DFT results

formula & symmetry & theory & result \\
\hline
Au2 Sr1 & #74 & r2SCAN meta-GGA & first-neighbor distance r(Au–Au) 2.77 Å; Sr–Au nearest-neighbor distance 3.30 Å \\
Co1 Pt2 Rb2 Se4 & #12 & r²SCAN+rVV10 & Co–Se nearest-neighbor distance 2.36 Å; Pt–Se nearest-neighbor distance 2.47 Å; Rb–Se nearest-neighbor distance 3.51 Å \\
CoIr & Pmma & r2SCAN meta-GGA & first-neighbor distance r(Co–Co) 2.54 Å; Co–Ir nearest-neighbor distance 2.55 Å \\
C1 Co2 Zn1 & #160 & r2SCAN meta-GGA & Co–C nearest-neighbor distance 1.88 Å; Co–Zn nearest-neighbor distance 2.58 Å \\
Sr2PtIn & Amm2 & r2SCAN meta-GGA & Pt–In nearest-neighbor distance 2.71 Å; Sr–In nearest-neighbor distance 3.30 Å; Sr–Pt nearest-neighbor distance 3.35 Å \\
CaMnIrP2 & I-4m2 & r2SCAN meta-GGA & first-neighbor distance r(P–P) 2.36 Å; Ir–P nearest-neighbor distance 2.38 Å; Mn–P nearest-neighbor distance 2.38 Å; Ca–P nearest-neighbor distance 3.08 Å \\
Be1 Cs3 F5 & #140 & r2SCAN meta-GGA & Be–F nearest-neighbor distance 1.56 Å; Cs–F nearest-neighbor distance 2.91 Å \\
Cs4B2O5 & Cm & r2SCAN meta-GGA & B–O nearest-neighbor distance 1.36 Å; Cs–O nearest-neighbor distance 2.88 Å \\
double perovskite K$_{2}$LiScF$_{6}$ & - & r2SCAN meta-GGA & Sc–F nearest-neighbor distance 2.01 Å; Li–F nearest-neighbor distance 2.05 Å; K–F nearest-neighbor distance 2.87 Å \\
CaAu2Bi & Fm-3m & r2SCAN meta-GGA & Au–Bi nearest-neighbor distance 3.11 Å; Ca–Au nearest-neighbor distance 3.11 Å \\
Mg1 Y3 Zn8 & #160 & r2SCAN meta-GGA & first-neighbor distance r(Zn–Zn) 2.66 Å; Y–Zn nearest-neighbor distance 3.09 Å; Mg–Zn nearest-neighbor distance 3.10 Å \\
Ca2 Ga3 Pd1 & #69 & r2SCAN meta-GGA & Pd–Ga nearest-neighbor distance 2.54 Å; Ca–Ga nearest-neighbor distance 3.14 Å \\
P2 Ru2 Th1 & #62 & r2SCAN meta-GGA & Ru–P nearest-neighbor distance 2.23 Å; Th–P nearest-neighbor distance 2.88 Å \\
Pt3 Ru1 Sc4 & #123 & r2SCAN meta-GGA & Sc–Ru nearest-neighbor distance 2.78 Å; Sc–Pt nearest-neighbor distance 2.82 Å \\
N1 Pd2 Pt1 Sr6 & #14 & r2SCAN meta-GGA & Sr–N nearest-neighbor distance 2.60 Å; Sr–Pt nearest-neighbor distance 2.98 Å; Sr–Pd nearest-neighbor distance 3.07 Å \\
LaNi8P2 & C2/m & r2SCAN meta-GGA & Ni–P nearest-neighbor distance 2.14 Å; La–Ni nearest-neighbor distance 3.02 Å \\